Compound & Symmetry & Theory & Depth of the opposite-spin VBM below the overall VBM [eV] & Opposite-spin conduction band edge above the CBM [eV] \\
\hline
Sr2GdTaO6 & C2/m & r²SCAN & 0.26 & 0.22 \\